Calculated properties

Q: What does PET-OMAD-S (machine-learned potential) give for Ag1 Cu1 S1 Se2 Si1 in P21?
A: The cell volume (12 atoms) is 248.5 Å³.

Task: estimate the r2SCAN result for B2 C1 Ta2 Y1 in I4/mmm.
Answer: cell volume (Z = 2) 171.6 Å³ and volume per atom 14.30 Å³

Task: estimate the r²SCAN0 result for As1 Ga5 P3 Sb1 in R3m.
Answer: cell volume (hexagonal axes) 661.7 Å³ and number of atoms in the cell 30

Task: estimate the r²SCAN+D4 result for S2 Sb2 Te1 in R-3m.
Answer: cell volume (hexagonal axes, Z = 3) 405.4 Å³

Q: What does r²SCAN+rVV10 give for Ni3 Rb2 Se4 in Fmmm?
A: The cell volume is 864.0 Å³ and the number of formula units Z is 4.

Task: estimate the revPBE result for Cd2 Hg1 Se3 in I-4m2.
Answer: cell volume 373.3 Å³ and number of atoms in the cell 12

Task: estimate the PBEsol result for Au5 Cu1 Sn6 in P-3m1.
Answer: cell volume (Z = 1) 261.4 Å³

Q: What does PBEsol give for ZrReSi in P-62m?
A: The cell volume (9 atoms) is 141.8 Å³.

Q: What does LDA give for K1 O6 S1 V1 in P212121?
A: The cell volume (36 atoms) is 464.1 Å³ and the volume per atom is 12.89 Å³.

Q: What does r2SCAN give for Al1 Cs1 Ge1 O4 in Pna21?
A: The cell volume (28 atoms) is 487.2 Å³ and the volume per atom is 17.40 Å³.

Task: estimate the PBEsol result for Mg6SSeTe4 in P3m1.
Answer: cell volume 361.6 Å³ and number of atoms in the cell 12

Task: estimate the r2SCAN result for C6 Pb1 Si2 Ti9 in R3m.
Answer: cell volume (hexagonal axes) 678.8 Å³ and number of formula units Z 3

Task: estimate the PBEsol result for Co2 Fe3 Mn1 Ni4 in Pmm2 (remark: doubtful).
Answer: cell volume (Z = 1) 105.8 Å³

Task: estimate the r2SCAN result for Y3Sc2AlN6 in Cm.
Answer: cell volume 304.6 Å³ and number of atoms in the cell 24

Q: What does PBEsol give for Ir2 Mo1 in Pnma?
A: The cell volume is 172.1 Å³, the number of formula units Z is 4 and the volume per atom is 14.34 Å³.

Task: estimate the LDA result for Bi4 P2 Se3 in P-3m1.
Answer: cell volume 231.3 Å³ and number of formula units Z 1

Task: estimate the r2SCAN result for Zr3Ir2RhGa3 in P-62m.
Answer: cell volume (Z = 1) 153.6 Å³ and volume per atom 17.07 Å³

Q: What does r2SCAN give for As2 Na8 Te1 in Immm?
A: The cell volume is 543.8 Å³ and the number of formula units Z is 2.

Task: estimate the SevenNet-0+D3(BJ) (machine-learned potential) result for Ba1 Cs2 Te4 Zn2 in C2/m.
Answer: cell volume (18 atoms) 681.6 Å³

Q: What does r2SCAN give for K1 O2 Sm1 in R-3m?
A: The cell volume (hexagonal axes) is 205.1 Å³ and the number of formula units Z is 3.

Q: What does SevenNet-0 (machine-learned potential) give for cubic SrSnO3 in Pm-3m?
A: The cell volume is 69.56 Å³, the number of formula units Z is 1 and the volume per atom is 13.91 Å³.

Q: What does PBEsol give for AlAsO4 (aluminum arsenate) in Cmmm?
A: The cell volume is 108.9 Å³ and the number of atoms in the cell is 12.

Q: What does r2SCAN give for As4 Ni1 Pd3 Ti2 Zr1 in Pm?
A: The cell volume (Z = 1) is 182.4 Å³.

Q: What does r2SCAN give for Fe2 Ge7 Ru1 in I4/mmm?
A: The cell volume is 608.8 Å³ and the number of atoms in the cell is 40.

Task: estimate the PBE result for hexagonal cadmium sulfide.
Answer: cell volume (Z = 2) 103.6 Å³

Task: estimate the vdW-DF result for Hg2 Mg1 S5 Zn2 in R3m.
Answer: cell volume (hexagonal axes, 30 atoms) 744.2 Å³ and volume per atom 24.81 Å³

Q: What does r²SCAN+U give for Cu3 Ni1 O5 in P63/mmc?
A: The cell volume (18 atoms) is 188.1 Å³.

Task: estimate the r²SCAN+U+rVV10 result for Cu12Al13SiO27F in Pm.
Answer: cell volume 530.8 Å³ and number of atoms in the cell 54

Q: What does r2SCAN give for Fe2AlB2 MAB phase?
A: The cell volume (Z = 2) is 90.50 Å³.

Q: What does SevenNet-l3i5 (machine-learned potential) give for Ag2 Al1 Ga1 O4 in P2/m?
A: The cell volume is 95.69 Å³, the number of formula units Z is 1 and the volume per atom is 11.96 Å³.

Task: estimate the r²SCAN+rVV10 result for Al1 S6 Sb1 Sc2 in R-3.
Answer: cell volume (hexagonal axes) 1276 Å³ and number of formula units Z 6

Task: estimate the HSE06 result for YInSe2 in Amm2.
Answer: cell volume (8 atoms) 192.9 Å³ and volume per atom 24.11 Å³